{"formula": "cubic FeGeIrMo", "sg": "F4̄3m, no. 216", "xc": "GGA-PBEsol", "remark": "not the ground state", "volume of the conventional unit cell (Z = 4) [Å³]": 215.5}
{"formula": "rock-salt SbSc", "xc": "revPBE", "cell volume [Å³]": 207.7, "number of atoms in the cell": 8}